At the r2SCAN+rVV10 level, Au(001) on an anti-anatase-structured Mo$_2$N(100) substrate shows a reversible work per unit area to separate the interface into two free surfaces of 2.85 J/m², a work of adhesion W$_{ad}$ (at most 2γ_metal) of 2.79 J/m², a contact angle θ of 0 degrees and an interfacial separation of 2.26 Å.
According to r2SCAN+rVV10, P6$_3$/mmc Pt$_2$Si$_3$(0001) on a Fm$\bar{3}$m Au(111) substrate has a work per unit area to separate the interface into two free surfaces of 2.19 J/m², a shortest interatomic distance across the interface of 2.37 Å and a Φ(Pt$_2$Si$_3$) − Φ(Au) of -1.11 eV.